Calculated properties

According to r2SCAN+rVV10, pyrite-type manganese ditelluride has a mean phonon frequency (Mn) of 132 cm-1 and a mean phonon frequency (Te) of 102 cm-1. According to r2SCAN, the magnesium aluminum oxide Mg₅Al₇O₁₆ (P2/m) has a rms displacement at 298 K (Mg, a) of 0.066 Å, a rms displacement at 298 K (Mg, b) of 0.069 Å, a rms displacement at 298 K (Mg, c) of 0.067 Å, a rms displacement at 298 K (Al, a) of 0.061 Å, a rms displacement at 298 K (Al, b) of 0.063 Å and a rms displacement at 298 K (Al, c) of 0.061 Å. According to r2SCAN with HSE06 band edges, an Oᵢ center in barium titanium oxide Ba₃Ti₂O₇ (Fmm2) (growth conditions most conducive to defect formation) has a formation energy with Fermi level at valence band top (charge 0) of 2.04 eV, a formation energy with Fermi level at valence band top (charge -1) of 4.62 eV and a formation energy with Fermi level at valence band top (charge -2) of 6.66 eV. According to PBEsol, intermetallic Y₂CuPt (Fm-3m) has an electron-phonon coupling constant λ of 0.464 and an electrons' mean free path at 300 K of 5.534 nm. At the r2SCAN+rVV10 level, the cerium silver iodide CeAgI₆ (P-1) shows a nearest neighbours (Ag–I) of 2.83 Å and a nearest neighbours (Ce–I) of 2.96 Å. At the r2SCAN level, the (01-12) surface of MgSnF6 (R-3) (ending in half a plane of F over 2 F and MgSn) shows an outer atoms move out from slab middle (F) of 0.06 Å. According to r2SCAN, TlPdF4 (C2/c) has an energy above hull of 27 meV/atom, a cohesive energy of 3.31 eV/atom, a density of 6.85 g/cm³ and a formation energy with spin-orbit coupling of -1.668 eV/atom. According to r2SCAN+rVV10 with HSE06 band edges, the trigonal MgCl₂ (0001)/rhombohedral AgScO₂ (01-12) heterojunction has a valence offset (film less substrate) of -3.26 eV and a conduction offset (film less substrate) of 0.223 eV. According to r2SCAN, Ca2Ni3Ir (R-3m) has an elastic constant (C11) of 188 GPa, an elastic constant (C12) of 76.4 GPa, an elastic constant (C13) of 87.7 GPa, an elastic constant (C33) of 222 GPa, an elastic constant (C44) of 56.5 GPa and an elastic constant (C14) of 11.3 GPa. At the LDA level, a neutral Vac_{Bi} center in scandium indium bismuth nitride Sc₄InBiN₂ (P-6m2) (32 atoms per supercell, pure elements as reference) (remark: doubtful: it includes the strain energy of another functional's geometry) shows a defect formation energy of 1.43 eV. According to OFR2, dinickel nitride (Ni₂N) (Pbcn) has a density of states within about 0.4 eV of the Fermi level of 0.891 states/eV per atom. At the r2SCAN+rVV10 level, C₆H₄MoN₆O₈Zn₂ (I-42m) shows a bulk modulus of 7 GPa. At the r2SCAN+rVV10 shifted to the HSE06 gap level, the thallium dysprosium yttrium selenide Tl₃DyY₂Se₆ (C2/m) shows a refractive index at long wavelengths of 2.72, an electronic permittivity of 7.40, a refractive index at 589 nm of 2.97, a birefringence at long wavelengths of 0.101, a birefringence at 589 nm of 0.131 and an onset of direct absorption at 1 per μm of 2.91 eV. At the r2SCAN+rVV10 level, the cesium strontium tantalum sulfide CsSrTaS₄ (P2₁/m) (remark: has imaginary modes) shows a most imaginary phonon frequency of -40 cm-1, a highest phonon frequency of 461 cm-1 and a highest longitudinal phonon frequency at gamma of 461 cm-1. According to PET-OMat-S (machine-learned potential), Ag1 Au1 Mg4 Ni1 Rh1 (P3m1) (periodic 3/3 multilayer) has an energy of formation of -0.36 eV per atom. At the r2SCAN+U level, the zinc aluminum chromium oxide Zn₂Al₃CrO₈ (R-3m) shows a net moment of 0.00 μB per atom. At the r2SCAN with HSE06 band edges level, interstitial Sr in Ruddlesden-Popper Sr2TiO4 (I4/mmm) (remark: further charges may be stable) shows a transition level above valence band (+2/+1) of 3.50 eV, a transition level below conduction band (+2/+1) of 0.02 eV, a transition level above valence band (+1/0) of 3.52 eV and a transition level below conduction band (+1/0) of 0.00 eV. According to r2SCAN, a (1 0 1)-oriented surface of Na1 O12 P3 V3 (Ima2) (outermost layer O, subsurface V and 5 O and, on the other side, outermost layer V, subsurface O) has a mean surface energy of 0.89 J/m² and a mean tensile surface stress averaged over directions of 0.2 N/m. According to r2SCAN, the ruthenium platinum nickel silicide RuPtNi₄Si₆ (Pmm2) has an energy of formation of -0.46 eV per atom. At the r2SCAN level, a nearest-neighbor Mg_{Zn}–N_{O} pair in wurtzite zinc monoxide (remark: the host may rearrange around Mg_Zn–N_O(+3)) shows a metastable transition level above valence band (+3/+2) of -0.18 eV. According to r2SCAN+rVV10, the yttrium platinum telluride Y₃PtTe (P2₁/m) has a nearest neighbours (Y–Pt) of 2.78 Å and a nearest neighbours (Y–Te) of 3.12 Å. At the r2SCAN level, ZnPtTeO6 (P42nm) shows an electrons per atom (filled shells, Te 5p) of 1.3, a band centre from the valence band top (filled shells, Te 5p) of -6.50 eV, an electrons per atom (filled shells, O 2p) of 5.0 and a band centre from the valence band top (filled shells, O 2p) of -3.79 eV. According to r2SCAN+rVV10, Ba3 P1 Sb1 (P2₁/c) has a bulk modulus of 28 GPa. According to r2SCAN+U, Mo9O26 (P2/c) has a bulk over shear modulus of 1.98, a longitudinal sound speed of 6.24 km/s, a transverse sound speed of 3.43 km/s, a mean sound speed of 3.82 km/s, a Debye temperature of 468 K and a minimum lattice thermal conductivity of 1.2 W/(m K).